Calculated properties

## ordered PtHg₀.₅Cd₀.₅ (No. 123)
DFT (r2SCAN) results
ρ: 16.90 g/cm³
energy relative to the most stable decomposition products: 42 meV/atom
E_coh per atom: 3.45 eV per atom
Fermi-level density of states: 0.27 per eV per atom

## NaGaBiSb₃ (No. 62)
r²SCAN+rVV10 results
ρ: 6.03 g/cm³
E_coh per atom: 2.73 eV per atom

## ZrSiTe (P4/nmm)
r²SCAN+D4 results
ρ: 6.05 g/cm³
energy relative to the most stable decomposition products: -41 meV/atom
Fermi-level density of states: 0.22 per eV per atom
experiment: density = 6.309 g/cm³ (tetragonal, X-ray density from lattice parameters)

## amorphous Hf58Mg42 oxide
r²SCAN+rVV10 results
remark: a learned potential made the glass
mass density: 7.50 g/cm³

## a-Zr₀.₅₅Y₀.₄₅O₁.₇₇₅
r²SCAN+rVV10 results
remark: a learned potential made the glass
mass density: 5.35 g/cm³

## Au₂SeS₄ (No. 11)
DFT (r2SCAN) results
ρ: 5.64 g/cm³
energy relative to the most stable decomposition products: 77 meV/atom
E_coh per atom: 3.00 eV per atom

## TiFeAl (No. 63)
DFT (r2SCAN) results
ρ: 5.06 g/cm³

## Ti2TaO6 (C2/m)
r²SCAN+U results
ρ: 6.42 g/cm³
energy relative to the most stable decomposition products: 48 meV/atom